Simulation summary

EAM (force field) gives the Pd3Al(101) surface (I4/mcm) (4.4 Å thick) (remark: doubtful) a surface energy σ of 1.40 J/m^2.
r2SCAN gives the CaRuZn(011) surface (Imma) (terminated by a half-occupied layer of Zn, with Ca beneath) a surface energy σ of 1.00 J/m^2.
HSE06 gives the (100) surface of Rb2NbO3F (I4mm) (10.0 Å film) a surface energy σ of 0.56 J/m^2.
r2SCAN predicts that the MnNi2(118) surface (I4_1/amd) has a surface energy σ of 2.22 J/m^2.
r2SCAN predicts that the Ti2MoFe6(01-12) surface (R-3m) has a surface energy σ of 2.59 J/m^2.
r2SCAN gives the PbZr3O7(101) surface (P2_1/m) (O-terminated, with PbZr beneath) a surface energy σ of 0.87 J/m^2.
r2SCAN predicts that the GeOs4Te7(3-1-21) surface (R3) has a surface energy σ of 1.00 J/m^2.
r2SCAN predicts that the MgFeCo(100) surface (Imma) has a surface energy σ of 1.84 J/m^2.
r2SCAN predicts that the Cs2KYH6(001) surface (P2_1) has a surface energy σ of 0.20 J/m^2.
r2SCAN+rVV10 predicts that the ZnIn2GeN4(210) surface (Pmn2_1) has a surface energy σ of 1.74 J/m^2.
r2SCAN predicts that the MnCr2Se4(010) surface (C2/m) has a surface energy σ of 0.80 J/m^2.
r2SCAN gives the Mn5Al8(111) surface (I-43m) a surface energy σ of 1.71 J/m^2.
r2SCAN predicts that the Th2O2S(001) surface (I4/mmm) has a surface energy σ of 0.37 J/m^2.
r2SCAN predicts that the Ca2GaSi(010) surface (Amm2) (8.8 Å thick) has a surface energy σ of 1.01 J/m^2.
WC gives the (11-20) surface of Ca3Zn2Ga (P-3m1) (7.7 Å film) (remark: doubtful: it includes the strain energy of another functional's geometry) a surface energy σ of 0.95 J/m^2.
LDA gives the ScNiIn(10-11) surface (P-62m) (non-spin-polarized) a surface energy σ of 1.59 J/m^2.
r2SCAN predicts that the Hf2Zr2Os2PdPtSb4(120) surface (C2) (remark: may be polar) has a surface energy σ of 1.71 J/m^2.
r2SCAN predicts that the Mg2HfO4(010) surface (C2/m) (8.2 Å thick) has a surface energy σ of 1.65 J/m^2.
r2SCAN predicts that the Y2Cu3Zn8Al6(11-20) surface (R-3m) has a surface energy σ of 1.22 J/m^2.
r2SCAN gives a (301) slab of vanadium(III) sulfide (V2S3) (P-1) (V2S3-terminated, with V2S3 beneath) a surface energy σ of 0.75 J/m^2.
r2SCAN predicts that the (110) surface of PdPt2Cu (Cmmm) has a surface energy σ of 1.64 J/m^2.
r2SCAN predicts that the (211) surface of PrPt4In (F-43m) has a surface energy σ of 1.38 J/m^2.
PBEsol predicts that the (101) surface of Lu2Sc3O7 (C2/m) has a surface energy σ of 1.31 J/m^2.
LDA gives the (100) surface of tetragonal zircon BiVO4 (I41/amd) (3.7 Å film) (remark: doubtful: it includes the strain energy of another functional's geometry) a surface energy σ of 0.64 J/m^2.